DFT results

- HfPdCu (I4mm), (110) surface, 14.3 Å film: WC (remark: doubtful) density of states within about 0.2 eV of the Fermi level 0.465 states/eV per atom